First-principles data

Y4SiSe3 [#139]
functional: r2SCAN
volume of the conventional unit cell (Z = 2): 388.6 Å³
volume per atom: 24.29 Å³

CNb2 [#164]
functional: r2SCAN
volume of the conventional unit cell (Z = 1): 42.32 Å³
volume per atom: 14.11 Å³

Mn2Co8Al3In3 [#6]
functional: r2SCAN
volume of the conventional unit cell: 206.4 Å³
number of atoms in the cell: 16
volume per atom: 12.90 Å³

MgBe5S2Te4 [P3m1]
functional: r2SCAN
volume of the conventional unit cell: 256.8 Å³
number of formula units Z: 1